DFT results

At the r2SCAN+D3 level, SbF3 (R3m) shows a magnetic moment per atom of 0.00 μ_B/atom. At the r2SCAN level, ZnCuP2O7 (C2, monoclinic) shows a highest magnetic moment on any atom of 0.72 μ_B, a magnetisation μ0M of 0.00 T and an E(lowest non-FM order) − E(FM) of -6 meV per magnetic atom.